DFT results

At the DFT-r2SCAN level, tetragonal ordered GeAs0.25P0.75 [I4mm] shows a unit cell volume of 295.5 Å³ and a number of atoms in the cell of 16.

According to DFT-PBEsol, hexagonal MoCo3 [P-6m2] has a unit cell volume of 46.96 Å³, a number of atoms in the cell of 4 and a volume per atom of 11.74 Å³.

According to DFT-PBEsol, monoclinic Y6P3Te2S [C2/m] has a unit cell volume (Z = 2) of 570.2 Å³.

According to r²SCAN+D3(BJ), rhombohedral La2SnCl2 [R-3m] has a unit cell volume (hexagonal axes, Z = 3) of 490.7 Å³.

According to DFT-r2SCAN, tetragonal BaAgGaGe2 [I-4m2] has a unit cell volume of 228.9 Å³, a number of atoms in the cell of 10 and a volume per atom of 22.89 Å³.

According to DFT-r2SCAN, InSbS4 [I-4] has a unit cell volume of 345.5 Å³ and a number of atoms in the cell of 12.

According to PET-OMat-S (machine-learned potential), cubic NaYCo4O8 [F-43m] has a unit cell volume (56 atoms) of 599.6 Å³.

According to MACE-MPA-0 (machine-learned potential), tetragonal Na6GeSO8 [I41/amd] has a unit cell volume of 981.3 Å³ and a number of atoms in the cell of 64.

At the r²SCAN+rVV10 level, BiTh3O5 [P4/nmm] shows a unit cell volume (Z = 2) of 306.7 Å³.

At the DFT-PBEsol level, rhombohedral Sc2Y3In3O12 [R3] shows a unit cell volume (hexagonal axes, Z = 3) of 778.5 Å³.

At the DFT-PBE level, double perovskite LiSr2ReO6 [I4/m] shows a unit cell volume (20 atoms) of 251.4 Å³.

According to r²SCAN+U+rVV10, monoclinic Mn2RhI6 [C2/m] has a unit cell volume (18 atoms) of 586.3 Å³ and a volume per atom of 32.57 Å³.